Mo₂O₇Zn (P2₁) / r2SCAN / unit cell volume 299.6 Å³ / number of formula units Z 2
Cs₇F₁₁V₂ (P6̄) / r²SCAN+U / unit cell volume 477.6 Å³ / number of atoms in the cell 20 / volume per atom 23.88 Å³
GeIn₂NiO₆ (Pc) / r²SCAN+U / cell volume V 429.6 Å³ / number of formula units Z 4
CuBiO3 (R-3c) / PBE / unit cell volume (hexagonal axes, 30 atoms) 410.5 Å³